Ti2RuOs in Fm-3m was studied in DFT-r2SCAN, where its net magnetic moment equals 0.00 μB/atom.
Within DFT-PBEsol, Cu2RhBr6 in R-3 is found to have a net magnetic moment of 0.11 μB/atom.
Within DFT-r2SCAN, ScNiSn in Pnma is found to have a net magnetic moment of 0.00 μB/atom.
RbMo(SO4)2 in P-3 was studied in r2SCAN+U, where its net magnetic moment equals 0.25 μB/atom.
Within DFT (LDA), CoAg2AuIn2 in P3m1 is found to have a net magnetic moment of 0.19 μB/atom.
Within DFT-r2SCAN, LiAc2TcO6 in P21/c is found to have a net magnetic moment of 0.00 μB/atom.
Within r2SCAN+U, low-temperature ludwigite Fe3O2(BO3) is found to have a net magnetic moment of 0.00 μB/atom.
Co2NiSi2 in P3m1 was studied in DFT-PBEsol, where its net magnetic moment equals 0.26 μB/atom.
Within LDA+U, LiNbO3-type TiMnO3 (pressurized to 7.5 GPa) is found to have a net magnetic moment of 0.00 μB/atom.
MnPtCu2 in I4/mmm (spins parallel) was studied in AM05, where its net magnetic moment equals 1.02 μB/atom.
Within DFT-PBE, A15 Ti3Ir in Pm-3n is found to have a net magnetic moment of 0.00 μB/atom.
MoIn2SbO8 in Cmmm was studied in M06-SX (remark: not the ground state), where its net magnetic moment equals 0.08 μB/atom.
Within DFT-r2SCAN, RbBa2Sr2Ca2H5S4 in I4/mmm is found to have a net magnetic moment of 0.00 μB/atom.
TaS2Br2 in C2/m was studied in DFT-r2SCAN, where its net magnetic moment equals 0.00 μB/atom.
PbInNpCl6 in P-31c was studied in r2SCAN+rVV10, where its net magnetic moment equals 0.44 μB/atom.
Within DFT-r2SCAN, CaCoPdSi2 in I-4m2 is found to have a net magnetic moment of 0.00 μB/atom.
Pt3In4 in R-3m was studied in DFT-r2SCAN, where its net magnetic moment equals 0.00 μB/atom.
Within PBE0, SrCa5O6 in C2/m is found to have a net magnetic moment of 0.00 μB/atom.
Within DFT-HSE06, BeAl2SiN4 in I-42m is found to have a net magnetic moment of 0.00 μB/atom.
MgZrO3 (magnesium zirconate) in R3c was studied in DFT-r2SCAN, where its net magnetic moment equals 0.00 μB/atom.
Cs2KMoBr6 in Fm-3m was studied in r2SCAN+U+rVV10, where its net magnetic moment equals 0.00 μB/atom.
La2Fe3Ni in R-3m was studied in DFT-r2SCAN, where its net magnetic moment equals 0.00 μB/atom.
Within PBEsol+SOC, CeLiGe in P63/mmc is found to have a net magnetic moment of 0.21 μB/atom.
La2CoTiS5 in P21/c was studied in r2SCAN+rVV10, where its net magnetic moment equals 0.00 μB/atom.
Within DFT-r2SCAN, hafnium tin carbide MAX phase is found to have a net magnetic moment of 0.00 μB/atom.
Within PBE0, filled skutterudite LaOs4Sb12 is found to have a net magnetic moment of 0.04 μB/atom.
Cs2Li2UTe4 in C2/m was studied in r2SCAN+rVV10, where its net magnetic moment equals 0.00 μB/atom.
CoPtAl2 in P21 (+0.75% [100] uniaxial strain) was studied in DFT-HSE06, where its net magnetic moment equals 0.29 μB/atom.
TiAu3 in Pm-3m was studied in r2SCAN+SOC, where its net magnetic moment equals 0.49 μB/atom.
monoclinic copper niobate in P21/c was studied in DFT-r2SCAN, where its net magnetic moment equals 0.00 μB/atom.
Y2AsO in R-3m was studied in r2SCAN+rVV10, where its net magnetic moment equals 0.00 μB/atom.
Within DFT-r2SCAN, W3O5 in Pnnm is found to have a net magnetic moment of 0.00 μB/atom.